NbPd₂ScSn₂ (space group Pmn2₁, #31), temperature: 300 K | r2SCAN | median MFP of heat-carrying phonons 93 nm | median heat-carrier speed 2.5 km/s | median phonon scattering time for heat-carrying modes 30 ps
AgGa₅S₄Se₄ (space group P-42m, #111), temperature: 600 K | r2SCAN | median MFP of heat-carrying phonons 12 nm | median heat-carrier speed 1.7 km/s | median phonon scattering time for heat-carrying modes 6.7 ps
BaMnBiF (space group P4/nmm), at 300 K | r2SCAN+rVV10 | median MFP of heat-carrying phonons 34 nm | median heat-carrier speed 1.6 km/s | median phonon scattering time for heat-carrying modes 20 ps
ZnRh2Te4 (space group Fd-3m), at 300 K | r2SCAN+rVV10 | median MFP of heat-carrying phonons 140 nm | median heat-carrier speed 2.0 km/s | median phonon scattering time for heat-carrying modes 57 ps
BiScTe₃ (space group R3m, #160), temperature: 600 K | r2SCAN+rVV10 | median MFP of heat-carrying phonons 19 nm | median heat-carrier speed 1.5 km/s | median phonon scattering time for heat-carrying modes 11 ps
BaGeMg₃N₄ (space group Cm, #8), temperature: 300 K | r2SCAN | median MFP of heat-carrying phonons 48 nm | median heat-carrier speed 3.0 km/s | median phonon scattering time for heat-carrying modes 16 ps
AlSb₃Sr₃ (space group Cmce, #64), temperature: 600 K | r2SCAN+rVV10 | median MFP of heat-carrying phonons 15 nm | median heat-carrier speed 1.9 km/s | median phonon scattering time for heat-carrying modes 7.7 ps
In₄S₂Se₃ (space group C2/m, #12), temperature: 300 K | r2SCAN+rVV10 | median MFP of heat-carrying phonons 17 nm | median heat-carrier speed 1.8 km/s | median phonon scattering time for heat-carrying modes 8.1 ps
CaLa2Se4 (space group I-42d), at 600 K | r2SCAN+rVV10 | median MFP of heat-carrying phonons 7.0 nm | median heat-carrier speed 2.1 km/s | median phonon scattering time for heat-carrying modes 2.5 ps
LiGdP4O12 (space group C2/c), at 600 K | r2SCAN | median MFP of heat-carrying phonons 10 nm | median heat-carrier speed 2.9 km/s | median phonon scattering time for heat-carrying modes 3.4 ps
CdGeP₂ chalcopyrite, temperature: 600 K | r2SCAN | median MFP of heat-carrying phonons 150 nm | median heat-carrier speed 2.6 km/s | median phonon scattering time for heat-carrying modes 53 ps
CrSbSe₃ (space group P2₁/m, #11), temperature: 300 K | r2SCAN+rVV10 | median MFP of heat-carrying phonons 64 nm | median heat-carrier speed 2.0 km/s | median phonon scattering time for heat-carrying modes 27 ps
AlLaO₄Sr (space group I4mm, #107), temperature: 300 K | r2SCAN | median MFP of heat-carrying phonons 52 nm | median heat-carrier speed 3.6 km/s | median phonon scattering time for heat-carrying modes 13 ps
Bi₂BrO₄Y (space group P4/mmm, #123), temperature: 300 K | r2SCAN | median MFP of heat-carrying phonons 34 nm | median heat-carrier speed 2.2 km/s | median phonon scattering time for heat-carrying modes 16 ps
CrLaS₃ (space group Pnma, #62), temperature: 300 K | r2SCAN | median MFP of heat-carrying phonons 37 nm | median heat-carrier speed 2.8 km/s | median phonon scattering time for heat-carrying modes 11 ps
MnS₆ScY₂ (space group P2₁/c, #14), temperature: 600 K | r2SCAN | median MFP of heat-carrying phonons 5.5 nm | median heat-carrier speed 2.5 km/s | median phonon scattering time for heat-carrying modes 2.0 ps